- Fe4Al2GeSi (P1): DFT-r2SCAN heat of formation -0.14 eV per atom
- Bi3O2(PO4)2 (P-1): DFT-r2SCAN heat of formation -1.81 eV per atom
- Rh2PdZn3 (P4/mmm): DFT-r2SCAN heat of formation -0.52 eV per atom
- BaNb3O6 (P-62m): DFT-PBEsol heat of formation -2.75 eV per atom
- Sn5Ge2Si3 (Imm2): OFR2 (remark: doubtful: it includes the strain energy of another functional's geometry) heat of formation 0.12 eV per atom
- NiPS (Pca2_1): BEEF-vdW (remark: doubtful: it includes the strain energy of another functional's geometry) heat of formation -0.34 eV per atom
- Y4In2O (I4/mmm): DFT-r2SCAN heat of formation -1.30 eV per atom
- PtNi5Al6 (Cmmm): DFT-PBEsol heat of formation -0.72 eV per atom
- α-AgSbS2 (C2/c): DFT-r2SCAN heat of formation -0.26 eV per atom [lab value: AgSbS2 (phase not stated): formation enthalpy -103 kJ/mol (298 K, EMF)]
- Cr23C6 (Fm-3m): DFT-PBE heat of formation -0.08 eV per atom [lab value: formation enthalpy -364.84 kJ/mol]
- Na2MgCdF6 (R3): DFT-r2SCAN heat of formation -3.08 eV per atom
- Lu2SiO4(SO4) (I-4m2): DFT-r2SCAN heat of formation -2.96 eV per atom
- PdSiTe (F-43m): RPA@r2SCAN (remark: doubtful: it includes the strain energy of another functional's geometry) heat of formation 0.01 eV per atom
- C7H9NO2S (P1): HSE06+D3(BJ) (remark: doubtful: it includes the strain energy of another functional's geometry) heat of formation -0.27 eV per atom
- C17H20Br2O (P2_1): r2SCAN+rVV10 heat of formation -0.12 eV per atom
- Li10Sr5Ge4SiO20 (I-4): DFT-r2SCAN heat of formation -2.52 eV per atom
- Al2B (P-3m1): DFT (LDA) heat of formation 0.00 eV per atom
- In2Ga3BN6 (Pmm2): optB88-vdW heat of formation -0.27 eV per atom
- distorted rutile MoO2: RPBE heat of formation -1.74 eV per atom [lab value: formation enthalpy -2.03 eV/atom (monoclinic)]
- CuSb (Pmma): r2SCAN+rVV10 heat of formation 0.08 eV per atom
- Fe2PtCo5Ni (Cm): MACE-MPA-0 (machine-learned potential) heat of formation -0.03 eV per atom
- As2S3 (Pnma), no spin: r2SCAN+rVV10 heat of formation -0.13 eV per atom [lab value: As2S3 (α, orpiment, P21/c): formation enthalpy -85.8 kJ/mol, or -0.178 eV/atom (298.15 K)]
- BiCl3 (P-31m): r2SCAN+rVV10 heat of formation -1.20 eV per atom [lab value: BiCl3 (phase not stated): formation enthalpy -0.9823 eV/atom (298 K)]
- NbTi2Se6 (R-3): r2SCAN+D3(BJ)-ATM heat of formation -1.18 eV per atom